First-principles data

As measured, FeSO4 (CrVO4 type, Cmcm) has an ordered moment of 4.1 μB (for Fe).
Q: What does r²SCAN give for iron(II) sulphate (FeSO4) [Pnma]?
A: The spin moment of Fe is 3.38 μB.